## LaRhAsN (P4/nmm)
r2SCAN results
wavelength of the dip in R(λ): 600 nm
R_min at the reflectivity dip: 30 %

## CaAc2VO6 (P21/c)
r²SCAN+U results
magnetic moment per atom: 0.00 μB per atom

## tetragonal lanthanum nickel silver carbide La2NiAgC (#123)
r2SCAN results
ε2^inter(0.5 eV): 33
ε2^inter(0.75 eV): 27
ε2^inter(1 eV): 23
ε2^inter(1.25 eV): 20
ε2^inter(1.5 eV): 18
ε2^inter(2 eV): 14

## TiNiRhPd (Pmmm)
r2SCAN results
average imaginary part of the interband relative permittivity (800–2500 nm): 28

## amorphous In–Ge–Si–Se (12 at.% In, 31 at.% Ge, 13 at.% Si and 44 at.% Se)
r2SCAN results
remark: a learned potential made the glass
εs: 20.171

## hexagonal Y-Ir-Pd-Sn compound Y3IrPd2Sn3 (#189)
r2SCAN results
shear elastic modulus: 43.7 GPa
elastic modulus: 116 GPa
Poisson's ratio: 0.33
density: 8.80 g/cm³
modulus of hydrostatic compression: 110 GPa
universal anisotropy: 1.1

## trigonal tungsten ruthenium nitride WRu3N4 (#156), using the WMo3N4 cell parameters
optB88-vdW results
computed band gap Eg: 0.00 eV

## Si(110) with a Ta3B4 overlayer
r2SCAN results
interfacial energy σ: 1.43 J m⁻²

## rhombohedral lithium magnesium mercury fluoride Li2MgHgF6 (#146), +3% strain along [0001], no Poisson relaxation
HSE06+BSE results
binding energy E_bind of the lowest momentum-direct exciton: 1.488 eV
photon energy of the first optically allowed exciton resonance: 3.607 eV
589 nm refractive index with excitonic contributions included: 1.632

## orthorhombic Pd-In compound Pd2In (#62)
r2SCAN results
maximum phonon frequency: 200 1/cm
first moment of the normalized phonon density of states: 124 1/cm
Debye temperature from the first moment of the phonon density of states: 238 K
largest phonon band gap: 0 1/cm
zero-point vibrational energy: 23.0 meV/atom
mass-specific isochoric heat capacity at 298 K: 0.221 J/g·K

## monoclinic As2BaO6 (#15)
r2SCAN results
conduction-band effective mass along b: 0.47 m₀
electron mass 3° off the c-axis: 0.48 m₀
effective mass of conduction electrons along a direction inclined 3° to the reciprocal lattice vector a*: 0.70 m₀

## tetragonal La-Rh-Pd-Sn compound La2Rh3PdSn4 (#115)
r2SCAN results
plasma frequency: 3.96 eV
rms electron group velocity at EF: 4.51 ×10⁵ m/s
bulk resistivity × electron mean free path: 14.9 ×10⁻¹⁶ Ω m²
minimum plasma energy ħω_p: 2.44 eV
ωp,max: 4.53 eV
ρ × λ (best axis): 11.3 ×10⁻¹⁶ Ω m²

## orthorhombic CF2O3Pb2 (#60)
r2SCAN results
mass-specific isochoric heat capacity at 298 K: 0.300 J/g·K

## cubic strontium zirconium oxide Sr6ZrO8 (#225)
SCAN+rVV10 results
formation enthalpy: -3.27 eV per atom

## monoclinic Y-Ag-Au compound Y2AgAu6 (#12)
r2SCAN results
R(450 nm): 43 %
R(550 nm): 51 %
R(633 nm): 53 %
R(650 nm): 54 %

## tetragonal Ca-La compound Ca8La (#139)
r2SCAN results
V/N: 42.9 A^3/atom